Calculations on Mn2CuAu9 (P4/mmm) with DFT-r2SCAN yield an energy above the convex hull of 39 meV/atom, an E_coh of 3.57 eV per atom, a density of states at the Fermi energy of 0.35 per eV per atom, a γ_band of 10.0 mJ/(mol K²), a density of 16.08 g/cm^3 and an energy of formation including the spin-orbit interaction of -0.149 eV per atom.
With DFT-r2SCAN, we obtain for Zr2CrFe3 (P63/mmc) an energy above the convex hull of 91 meV/atom, an E_coh of 4.87 eV per atom, a density of states at the Fermi energy of 0.81 per eV per atom, a γ_band of 11.52 mJ/(mol K²) and a density of 7.41 g/cm^3.
With r2SCAN+rVV10, we obtain for Mn3TeS8 (R-3m) an energy above the convex hull of 59 meV/atom, an E_coh of 3.67 eV per atom, a density of states at the Fermi energy of 0.23 per eV per atom, a γ_band of 6.5 mJ/(mol K²), a density of 3.81 g/cm^3 and an energy of formation including the spin-orbit interaction of -0.537 eV per atom.
With DFT-r2SCAN, we obtain for Mg5ZnIn4 (P4/mmm) an energy above the convex hull of 24 meV/atom, an E_coh of 2.08 eV per atom, a density of states at the Fermi energy of 0.34 per eV per atom, a γ_band of 7.9 mJ/(mol K²) and a density of 4.96 g/cm^3.
Calculations on Ta3PdAg (I4mm) with DFT-r2SCAN yield an energy above the convex hull of 79 meV/atom, an E_coh of 6.25 eV per atom, a density of states at the Fermi energy of 0.53 per eV per atom, a γ_band of 6.25 mJ/(mol K²), a density of 14.71 g/cm^3 and an energy of formation including the spin-orbit interaction of -0.085 eV per atom.
With DFT-r2SCAN, we obtain for ScMgIn6 (P4/mmm) an energy above the convex hull of 41 meV/atom, an E_coh of 2.72 eV per atom, a density of states at the Fermi energy of 0.53 per eV per atom, a γ_band of 10.00 mJ/(mol K²) and a density of 6.73 g/cm^3.
Calculations on LaIrGaN (P4/nmm) with DFT-r2SCAN yield an energy above the convex hull of 36 meV/atom, an E_coh of 5.64 eV per atom, a density of states at the Fermi energy of 0.34 per eV per atom, a γ_band of 3.16 mJ/(mol K²), a density of 9.85 g/cm^3 and an energy of formation including the spin-orbit interaction of -0.971 eV per atom.
With DFT-r2SCAN, we obtain for TaNiB (P21/m) an energy above the convex hull of 20 meV/atom, an E_coh of 6.92 eV per atom, a density of states at the Fermi energy of 0.30 per eV per atom, a γ_band of 2.16 mJ/(mol K²), a density of 12.77 g/cm^3 and an energy of formation including the spin-orbit interaction of -0.650 eV per atom.
Calculations on Y5Ge2Sb2 (Cmce) with r2SCAN+rVV10 yield an energy above the convex hull of 5 meV/atom, an E_coh of 5.10 eV per atom, a density of states at the Fermi energy of 0.77 per eV per atom, a γ_band of 16.29 mJ/(mol K²), a density of 5.86 g/cm^3 and an energy of formation including the spin-orbit interaction of -1.168 eV per atom.
Calculations on K3CdO (Cm) with r2SCAN+rVV10 yield an energy above the convex hull of 91 meV/atom, an E_coh of 2.05 eV per atom, a density of states at the Fermi energy of 0.28 per eV per atom, a γ_band of 3.25 mJ/(mol K²) and a density of 2.51 g/cm^3.
With DFT-r2SCAN, we obtain for MnZn2Ga (I4/mmm) an energy above the convex hull of 42 meV/atom, an E_coh of 2.34 eV per atom, a density of states at the Fermi energy of 0.41 per eV per atom, a γ_band of 3.84 mJ/(mol K²) and a density of 7.40 g/cm^3.
Calculations on YAu2Zn3 (C2/m) with DFT-r2SCAN yield an energy above the convex hull of 53 meV/atom, an E_coh of 3.05 eV per atom, a density of states at the Fermi energy of 0.37 per eV per atom, a γ_band of 5.22 mJ/(mol K²), a density of 10.35 g/cm^3 and an energy of formation including the spin-orbit interaction of -0.505 eV per atom.
Calculations on MgHf5Ir6 (Immm) with DFT-r2SCAN yield an energy above the convex hull of 58 meV/atom, an E_coh of 7.30 eV per atom, a density of states at the Fermi energy of 0.49 per eV per atom, a γ_band of 13.9 mJ/(mol K²), a density of 16.88 g/cm^3 and an energy of formation including the spin-orbit interaction of -0.945 eV per atom.
With DFT-r2SCAN, we obtain for Ti2RhGa (F-43m) an energy above the convex hull of 54 meV/atom, an E_coh of 5.06 eV per atom, a density of states at the Fermi energy of 0.61 per eV per atom, a γ_band of 5.76 mJ/(mol K²) and a density of 7.44 g/cm^3.
Calculations on Ra3Ni2H12 (P-3m1) with DFT-r2SCAN yield an energy above the convex hull of 35 meV/atom, an E_coh of 2.80 eV per atom, a density of states at the Fermi energy of 0.07 per eV per atom, a γ_band of 2.9 mJ/(mol K²), a density of 5.84 g/cm^3 and an energy of formation including the spin-orbit interaction of -0.349 eV per atom.
With DFT-r2SCAN, we obtain for Ba5In3 (P4/ncc) an energy above the convex hull of 20 meV/atom, an E_coh of 2.63 eV per atom, a density of states at the Fermi energy of 0.85 per eV per atom, a γ_band of 16.00 mJ/(mol K²) and a density of 4.65 g/cm^3.
Calculations on Zr2ZnAs (P21/m) with DFT-r2SCAN yield an energy above the convex hull of 39 meV/atom, an E_coh of 4.78 eV per atom, a density of states at the Fermi energy of 0.44 per eV per atom, a γ_band of 4.12 mJ/(mol K²) and a density of 7.22 g/cm^3.
Calculations on Ba3Ag2Zn2Sb4 (P-3m1) with r2SCAN+rVV10 yield an energy above the convex hull of 38 meV/atom, an E_coh of 3.28 eV per atom, a density of states at the Fermi energy of 0.05 per eV per atom, a γ_band of 1.2 mJ/(mol K²), a density of 6.21 g/cm^3 and an energy of formation including the spin-orbit interaction of -0.771 eV per atom.
Calculations on Y6IrCl10 (P-1) with r2SCAN+rVV10 yield an energy above the convex hull of 0.0 meV/atom, an E_coh of 5.03 eV per atom, a density of states at the Fermi energy of 0.09 per eV per atom, a γ_band of 3.7 mJ/(mol K²), a density of 3.85 g/cm^3 and an energy of formation including the spin-orbit interaction of -2.277 eV per atom.
Calculations on Sr4PdBi8 (Pmm2) with r2SCAN+rVV10 yield an energy above the convex hull of 26 meV/atom, an E_coh of 3.19 eV per atom, a density of states at the Fermi energy of 0.35 per eV per atom, a γ_band of 10.7 mJ/(mol K²), a density of 8.51 g/cm^3 and an energy of formation including the spin-orbit interaction of -0.685 eV per atom.
Calculations on ScHfRuAl (P4mm) with DFT-r2SCAN yield an energy above the convex hull of 52 meV/atom, an E_coh of 5.69 eV per atom, a density of states at the Fermi energy of 0.33 per eV per atom, a γ_band of 3.12 mJ/(mol K²), a density of 8.22 g/cm^3 and an energy of formation including the spin-orbit interaction of -0.622 eV per atom.
Calculations on Y2Rh5Zn2Sn (P4/mbm) with DFT-r2SCAN yield an energy above the convex hull of 0.0 meV/atom, an E_coh of 4.87 eV per atom, a density of states at the Fermi energy of 0.51 per eV per atom, a γ_band of 12.0 mJ/(mol K²), a density of 9.31 g/cm^3 and an energy of formation including the spin-orbit interaction of -0.699 eV per atom.
Calculations on Ca4AuInPb2 (R-3m) with DFT-r2SCAN yield an energy above the convex hull of 22 meV/atom, an E_coh of 3.17 eV per atom, a density of states at the Fermi energy of 0.12 per eV per atom, a γ_band of 2.32 mJ/(mol K²), a density of 6.60 g/cm^3 and an energy of formation including the spin-orbit interaction of -0.711 eV per atom.
Calculations on VFe3Ir12 (P4/mmm) with DFT-r2SCAN yield an energy above the convex hull of 20 meV/atom, an E_coh of 6.71 eV per atom, a density of states at the Fermi energy of 0.83 per eV per atom, a γ_band of 31.4 mJ/(mol K²), a density of 18.99 g/cm^3 and an energy of formation including the spin-orbit interaction of -0.208 eV per atom.
With DFT-r2SCAN, we obtain for Ni3PtAl4 (R3) an energy above the convex hull of 28 meV/atom, an E_coh of 5.01 eV per atom, a density of states at the Fermi energy of 0.23 per eV per atom, a γ_band of 4.40 mJ/(mol K²), a density of 7.83 g/cm^3 and an energy of formation including the spin-orbit interaction of -0.751 eV per atom.
Calculations on Ta3Te4S2 (C2/m) with r2SCAN+rVV10 yield an energy above the convex hull of 37 meV/atom, an E_coh of 5.25 eV per atom, a density of states at the Fermi energy of 0.32 per eV per atom, a γ_band of 6.75 mJ/(mol K²), a density of 8.22 g/cm^3 and an energy of formation including the spin-orbit interaction of -0.671 eV per atom.
Calculations on LiRuAs (P4/nmm) with DFT-r2SCAN yield an energy above the convex hull of 0.0 meV/atom, an E_coh of 4.17 eV per atom, a density of states at the Fermi energy of 0.31 per eV per atom, a γ_band of 2.19 mJ/(mol K²) and a density of 6.17 g/cm^3.
Calculations on Mg2MnGa3 (Cmcm) with DFT-r2SCAN yield an energy above the convex hull of 0.0 meV/atom, an E_coh of 2.73 eV per atom, a density of states at the Fermi energy of 0.32 per eV per atom, a γ_band of 4.56 mJ/(mol K²) and a density of 5.11 g/cm^3.
With DFT-r2SCAN, we obtain for MgCu2Au (Pmmn) an energy above the convex hull of 92 meV/atom, an E_coh of 3.44 eV per atom, a density of states at the Fermi energy of 0.28 per eV per atom, a γ_band of 2.60 mJ/(mol K²), a density of 10.05 g/cm^3 and an energy of formation including the spin-orbit interaction of -0.226 eV per atom.
With DFT-r2SCAN, we obtain for LaMg5 (P6/mmm) an energy above the convex hull of 35 meV/atom, an E_coh of 2.16 eV per atom, a density of states at the Fermi energy of 0.52 per eV per atom, a γ_band of 7.38 mJ/(mol K²) and a density of 2.74 g/cm^3.
With r2SCAN+rVV10, we obtain for Sr2ScZrAs4 (P2/m) an energy above the convex hull of 60 meV/atom, an E_coh of 4.65 eV per atom, a density of states at the Fermi energy of 0.32 per eV per atom, a γ_band of 6.08 mJ/(mol K²) and a density of 5.09 g/cm^3.
With r2SCAN+U+rVV10, we obtain for AgMoCl6 (R-3) an energy above the convex hull of 21 meV/atom, a density of states at the Fermi energy of 0.36 per eV per atom, a γ_band of 6.72 mJ/(mol K²) and a density of 3.79 g/cm^3.